DFT results

Calculations on HfZrTi2Al3 in Amm2 with HSE06 hybrid DFT (remark: doubtful: it includes the strain energy of another functional's geometry) yield a ΔE_mix vs. P6/mmm Hf2Ti2Al3 and P6/mmm Zr2Ti2Al3 of 0.351 meV atom⁻¹.